FrSeO2F (space group P21/m)
functional: r2SCAN
formation energy relative to the convex hull: 0.0 meV atom⁻¹
mass density: 4.85 g/cm³
formation enthalpy with spin-orbit coupling: -1.622 eV per atom

Zr3TiS8, neutral Zr vacancy in a sheet, 36-atom cell
functional: PBEsol
calculated widest band gap in the vicinity of the Fermi level: 0.906 eV
calculated gap between the highest occupied and lowest unoccupied levels: 0.906 eV